First-principles data

r2SCAN+rVV10 gives HfK2TeSe2 [#63] a hull distance of 0.0 meV per atom, a crystal binding energy relative to isolated atoms of 4.18 eV/atom, a volumetric mass density of 4.57 g/cc and a formation energy with SOC of -1.436 eV/atom. r2SCAN predicts that InVO8Se2 [#6] has a n(Se 4p) per atom summed over filled states of 2.0, a barycentre of the filled part of the Se 4p band referenced to the valence band edge Ev of -4.76 eV, a n(O 2p) per atom summed over filled states of 4.8 and a barycentre of the filled part of the O 2p band referenced to the valence band edge Ev of -2.55 eV. r2SCAN+rVV10 predicts that BeGdRbSe3 [#63] has a magnetization M of 0.00 μB/atom. r2SCAN predicts that AlTaMn2 [#123] has a reflectivity (450 nm) of 49 %, a reflectivity (550 nm) of 48 %, a reflectivity (633 nm) of 49 % and a reflectivity (650 nm) of 50 %.